4H-SiC (space group P63mc), Ru on C's site, site 2a at 0 0 0.19, in the growth that favours it most by r2SCAN with HSE06 band edges -> defect formation energy E^f for a mid-gap Fermi level 6.08 eV
K5AuP2 (space group P63/mmc), K_Au, in the growth that favours it most by r2SCAN+rVV10 with HSE06 band edges (remark: further charges may be stable) -> defect formation energy E^f for a mid-gap Fermi level 0.93 eV
ordered ZnTe0.125Se0.875 (space group F-43m), Co_Zn, site 16e at 0.13 0.13 0.13, in the growth that favours it most by r2SCAN with HSE06 band edges -> defect formation energy E^f for a mid-gap Fermi level 0.19 eV
CuHgSeBr (space group Pmma), Hg vacancy, site 2f at 0.25 0.5 0.72, in equilibrium with the phases into which the crystal would decompose by r2SCAN+rVV10 with HSE06 band edges (remark: further charges may be stable) -> defect formation energy E^f for a mid-gap Fermi level 1.07 eV